Computed values

r²SCAN run on KCuO (I4/mmm, tetragonal) finished: Cu quadrupolar coupling constant CQ (absolute value) = 48.5 MHz, Cu NQR frequency ν_NQR (highest line) = 24.3 MHz, electric field gradient Vzz at O = -5.81 ×10²¹ V/m², EFG asymmetry parameter η at the O site = 0.15, O quadrupolar coupling constant CQ (absolute value) = 3.59 MHz, O NQR frequency ν_NQR (highest line) = 1.07 MHz
r²SCAN+U run on NiP2TeO8 (P-1, triclinic) finished: 3d orbital population per Ni atom (occupied states) = 8.1, DOS-weighted average of E − E_VBM over occupied Ni 3d states = -2.53 eV, 3p orbital population per P atom (occupied states) = 1.1, DOS-weighted average of E − E_VBM over occupied P 3p states = -5.43 eV, 5s orbital population per Te atom (occupied states) = 1.6, DOS-weighted average of E − E_VBM over occupied Te 5s states = -8.73 eV
PET-OMat-S (machine-learned potential) run on Ti6O (P-31m, trigonal), +3.6% axial strain along [0001] at fixed cross-section finished: lowest optical phonon frequency at Γ (imaginary shown as negative) = 143.2 1/cm
r²SCAN shifted to the HSE06 gap run on DyScO2Se (P21/m) finished: refractive index (589 nm, nearly ⊥ bc plane) = 2.31, refractive index along the b axis at 589 nm = 2.35, n at 589 nm along the indicatrix axis 4° from the crystallographic c axis = 2.48
r²SCAN + SOC run on Mg2SnGeN4 (Pmn2_1, orthorhombic), n-type conduction finished: max. power factor/τ (T = 300 K) = 1.8 ×10¹⁰ W/(m K² s), max. power factor/τ (T = 600 K) = 5.0 ×10¹⁰ W/(m K² s), max. power factor/τ (T = 900 K) = 9.1 ×10¹⁰ W/(m K² s)
r²SCAN run on AgBiW2O8 (I-4) finished: rate of change of the band gap with pressure = -22.9 meV/GPa, calculated derivative of the band gap with respect to ln V = 2.06 eV, calculated direct band gap deformation potential ∂Eg,dir/∂ln V = 1.40 eV, bulk modulus B = 90.0 GPa
GGA-PBEsol run on BaLiSeF (P4/nmm) finished: calculated electronic band gap = 3.1 eV
r²SCAN run on L21 Co2FeGa finished: largest site-resolved magnetic moment = 2.95 μ_B, μ_0M_s = 1.32 T, abs((N_↑ − N_↓)/(N_↑ + N_↓)) at EF = 6 % [measured: saturation moment per atom = 1.3 μB (low temperature compared to Tc, SQUID magnetometry)]